| crystal | symmetry | functional | result |
|---|---|---|---|
| zinc-blende ZnSe | F-43m | PBE+D3 | unit cell volume (8 atoms) 181.6 Å³ |
| NiO | P63/mmc | r2SCAN+U | unit cell volume 73.60 Å³; number of formula units Z 4; volume per atom 9.200 Å³ |
| cubic K2LaSb3O10 | P23 | r²SCAN | unit cell volume (Z = 4) 898.6 Å³; volume per atom 14.04 Å³ |
| orthorhombic HfTaTi2Si4 | Pmmm | PBEsol | unit cell volume (8 atoms) 121.6 Å³; volume per atom 15.21 Å³ |
| Au2ZnSiSe2S2 | C2 | PBEsol | unit cell volume (Z = 2) 343.4 Å³ |
| orthorhombic BaCa3S4 | Cmmm | vdW-DF2 | unit cell volume 430.8 Å³; number of formula units Z 2; volume per atom 26.93 Å³ |
| TaNb3P4 | Cm | HSE06 | unit cell volume 250.2 Å³; number of formula units Z 2 |
| tetragonal CaNi2P2 | P4/nmm | r²SCAN | unit cell volume (Z = 2) 143.3 Å³ |
| CsCuS6 | P-1 | vdW-DF-cx | unit cell volume (Z = 4) 781.4 Å³ |
| tetragonal KBa4O4 | I4/m | r²SCAN | unit cell volume (Z = 2) 441.7 Å³; volume per atom 24.54 Å³ |
| orthorhombic CsCdI2Br | Pmm2 | PBEsol | unit cell volume (Z = 1) 187.6 Å³ |
| tetragonal CrPd14Ga | P4/mmm | r²SCAN | unit cell volume (Z = 1) 236.6 Å³ |
| HfGeSi | Cmcm | r²SCAN | unit cell volume (Z = 4) 204.5 Å³; volume per atom 17.04 Å³ |
| orthorhombic MgBeSe2 | Pna21 | r2SCAN+rVV10 | unit cell volume (16 atoms) 338.9 Å³ |
| Sn2Si3Ge4C | P3m1 | PBE | unit cell volume (Z = 1) 224.5 Å³; volume per atom 22.45 Å³ |
| monoclinic Y2TaNbSe8 | C2 | PBEsol | unit cell volume 572.4 Å³; number of formula units Z 2; volume per atom 23.85 Å³ |
| Ba2VO4 | I4/mmm | r²SCAN | unit cell volume 212.0 Å³; number of formula units Z 2; volume per atom 15.14 Å³ |
| In2Ga2PSbAsN | Pm | B3LYP+SOC | unit cell volume (Z = 1) 190.5 Å³; volume per atom 23.81 Å³ |
| CuTi2(PO4)3 | R-3c | r²SCAN | unit cell volume (hexagonal axes, 108 atoms) 1328 Å³ |
| monoclinic CaBe(CO3)2 | C2 | r2SCAN+rVV10 | unit cell volume 202.2 Å³; number of atoms in the cell 20 |
| FeSi | P6/mmm | r²SCAN | unit cell volume (Z = 3) 77.64 Å³; volume per atom 12.94 Å³ |
| MoSTe | R3m | r2SCAN+D3(BJ) | unit cell volume (hexagonal axes) 189.5 Å³; number of formula units Z 3 |
| CaCdAsH | P63mc | MS-B86bl | unit cell volume (8 atoms) 166.5 Å³ |
| hexagonal AuZn5 | P-62m | r2SCAN+rVV10 | unit cell volume 85.72 Å³; number of formula units Z 1 |
| hexagonal Sc5Ge3 | P63/mcm | LAK | unit cell volume (Z = 2) 328.5 Å³ |
| Mg2NH | Fd-3m | SCAN+rVV10 | unit cell volume 700.0 Å³; number of formula units Z 16 |
| rhombohedral ZrSH2 | R3m | AM05 | unit cell volume (hexagonal axes, 12 atoms) 131.6 Å³ |
| tetragonal Ta3HfW2 | P4/mmm | PET-OMat-S (machine-learned potential) | unit cell volume 108.5 Å³; number of formula units Z 1 |
| tetragonal Ni2MnAl | I4/mmm | r²SCAN | unit cell volume (8 atoms) 95.92 Å³ |
| Ga7AlSe5S3 | P3m1 | MACE-MPA-0+D3(BJ) (machine-learned potential) | unit cell volume (16 atoms) 377.4 Å³; volume per atom 23.59 Å³ |
| monoclinic RbTlIn2I4 | P2/m | PBEsol | unit cell volume (Z = 1) 336.6 Å³ |
| tetragonal Sr2Ca2Bi2Cu3O10 | I4/mmm | r²SCAN | unit cell volume (Z = 2) 526.7 Å³ |